Within r2SCAN meta-GGA, YBaF5 (space group C2/c) (at 300 kelvin) is found to have a cutoff frequency for 50% of the phonon heat transport in 100 nm grains of 65 cm-1 and a cutoff frequency for 90% of the phonon heat transport in 100 nm grains of 222 cm-1.

Within r2SCAN+rVV10, PbZnRh4Sc2 (space group R-3m) is found to have a heat of formation of -0.79 eV atom⁻¹.

Within r2SCAN meta-GGA, In2Cu2La (space group I4/mmm) is found to have an ε_2^inter(3 eV) of 11 and an ε_2^inter(5 eV) of 6.7.

SrBr2·H2O(101) (space group Pnma) (terminated by H over Br, O and H, from the bulk band edges) was studied in HSE06 hybrid DFT, where its CBM depth below vacuum equals 1.05 eV.